Calculated properties

compound, space group, theory, result
Ca2Pd3Ga, "R-3m, No. 166", DFT (r2SCAN), unit cell volume (hexagonal axes) 337.3 Å³; number of formula units Z 3; volume per atom 18.74 Å³
ordered CdAs0.5P1.5, "C2, No. 5", DFT-PBEsol, unit cell volume (12 atoms) 268.7 Å³
Ti4PtNiAl6, Imm2, EAM (force field), unit cell volume (24 atoms) 390.1 Å³
Sn3Hf3C4Ge2, "Pmm2, No. 25", BEEF-vdW, unit cell volume (12 atoms) 241.0 Å³; volume per atom 20.08 Å³
Cl, I4/m, r2SCAN+D3(BJ), unit cell volume (16 atoms) 486.8 Å³; volume per atom 30.43 Å³
Pd2TiIn, Fm-3m, DFT (r2SCAN), unit cell volume (Z = 4) 262.7 Å³
CaAg2Se4, "I41/a, No. 88", DFT (r2SCAN), unit cell volume (28 atoms) 690.6 Å³
Mg3Cu4, I4/mmm, DFT (r2SCAN), unit cell volume 210.7 Å³; number of atoms in the cell 14; volume per atom 15.05 Å³
CdHgZn2P2Br2, "Pmm2, No. 25", PET-OMAD-S (machine-learned potential), unit cell volume 206.7 Å³; number of formula units Z 1
alpha-cadmium sulfate, -, r2SCAN0, unit cell volume 145.0 Å³; number of atoms in the cell 12; volume per atom 12.08 Å³
LaAlO3 (lanthanum aluminate), "P3m1, No. 156", DFT-PBE, unit cell volume 69.03 Å³; number of formula units Z 1
TaCu, "P-6m2, No. 187", vdW-DF, unit cell volume 32.05 Å³; number of atoms in the cell 2
wolframite-type magnesium tungstate, "P2/c, No. 13", PET-OMat-S+D3(BJ) (machine-learned potential), unit cell volume (Z = 2) 134.5 Å³; volume per atom 11.21 Å³
zinc-blende gallium arsenide, "F-43m, No. 216", PET-OMat-S+D3(BJ) (machine-learned potential), unit cell volume (Z = 4) 183.7 Å³
Fe2AuAs, Cm, r2SCAN+rVV10, unit cell volume 1166 Å³; number of formula units Z 20; volume per atom 14.57 Å³
CrCoNiGa, F-43m, DFT (r2SCAN), unit cell volume (16 atoms) 188.5 Å³; volume per atom 11.78 Å³